Reported measurements

## CeCu2Si2
Lab-measured results
Sommerfeld coefficient: 800 mJ/(mol K²)

## NiZr2 (I4/mcm, CuAl2 type)
Lab-measured results
Sommerfeld coefficient: 14.55 mJ/(mol K²)